orthorhombic perovskite lanthanum indate, Zr incorporated on the La sublattice (Zr_La), in the growth that favours it most; r2SCAN with HSE06 band edges (remark: further charges may be stable); formation energy in the +1 charge state with the Fermi level at the valence band maximum: -1.40 eV; formation energy in the -1 charge state with the Fermi level at the valence band maximum: 7.09 eV
Mg2VN3 [Cmc2_1], S incorporated on the N sublattice (S_N), site 8b at 0.15 0.18 0.58, in the growth that favours it most; r2SCAN with HSE06 band edges (remark: further charges may be stable); formation energy in the 0 charge state with the Fermi level at the valence band maximum: 2.02 eV
Zn2SeS [P3m1], H interstitial (H_i), in the growth that favours it most; r2SCAN with HSE06 band edges; formation energy in the +1 charge state with the Fermi level at the valence band maximum: 0.74 eV; formation energy in the -1 charge state with the Fermi level at the valence band maximum: 4.04 eV
AgCu2PS4 [Pmn2_1], interstitial S (S_i), in the growth that favours it most; r2SCAN with HSE06 band edges; formation energy in the +1 charge state with the Fermi level at the valence band maximum: 1.34 eV; formation energy in the 0 charge state with the Fermi level at the valence band maximum: 1.99 eV; formation energy in the -1 charge state with the Fermi level at the valence band maximum: 4.07 eV; formation energy in the -2 charge state with the Fermi level at the valence band maximum: 5.84 eV
LaYZn2As2O2 [P4mm], Se incorporated on the As sublattice (Se_As), site 1a at 0 0 0.46, in the growth that favours it most; r2SCAN with HSE06 band edges; formation energy in the +1 charge state with the Fermi level at the valence band maximum: 0.13 eV; formation energy in the 0 charge state with the Fermi level at the valence band maximum: 1.70 eV; formation energy in the -1 charge state with the Fermi level at the valence band maximum: 3.33 eV
Mg2ZnO3 [P-3m1], Mg monovacancy (V_Mg), in the growth that favours it most; r2SCAN with HSE06 band edges; formation energy in the +2 charge state with the Fermi level at the valence band maximum: 3.41 eV; formation energy in the -1 charge state with the Fermi level at the valence band maximum: 4.73 eV; formation energy in the -2 charge state with the Fermi level at the valence band maximum: 6.02 eV
Cs2RbInP2 [Ibam], Ba incorporated on the Cs sublattice (Ba_Cs), in the growth that favours it most; r2SCAN+rVV10 with HSE06 band edges; formation energy in the +1 charge state with the Fermi level at the valence band maximum: -0.20 eV; formation energy in the 0 charge state with the Fermi level at the valence band maximum: 1.33 eV
LaMg3Bi3 [R-3], Ce incorporated on the La sublattice (Ce_La), in the growth that favours it most; r2SCAN+rVV10 with HSE06 band edges (remark: further charges may be stable); formation energy in the 0 charge state with the Fermi level at the valence band maximum: -0.01 eV; formation energy in the -1 charge state with the Fermi level at the valence band maximum: 1.38 eV
chalcopyrite-ordered InGaAs2, Sn incorporated on the In sublattice (Sn_In), in the growth that favours it most; r2SCAN+rVV10 with HSE06 band edges (remark: further charges may be stable); formation energy in the +1 charge state with the Fermi level at the valence band maximum: -0.44 eV; formation energy in the 0 charge state with the Fermi level at the valence band maximum: 0.41 eV
CdIn4As4S [R3m], antisite S on the As sublattice (S_As), site 3a at 0 0 0.95, in the growth that favours it most; r2SCAN+rVV10 with HSE06 band edges (remark: Its formation energy is below zero at every Fermi level, so either the crystal takes up this defect in bulk, or a competing phase that would limit it isn't listed); formation energy in the +1 charge state with the Fermi level at the valence band maximum: -0.57 eV; formation energy in the 0 charge state with the Fermi level at the valence band maximum: -0.11 eV
Ga2TeS4 [I4/m], S monovacancy (V_S), in the growth that favours it most; r2SCAN+rVV10 with HSE06 band edges; formation energy in the -4 charge state with the Fermi level at the valence band maximum: 11.07 eV
MgZnSe2 [P-4m2], F incorporated on the Se sublattice (F_Se), in the growth that favours it most; r2SCAN+rVV10 with HSE06 band edges; formation energy in the +1 charge state with the Fermi level at the valence band maximum: -0.32 eV; formation energy in the -1 charge state with the Fermi level at the valence band maximum: 4.45 eV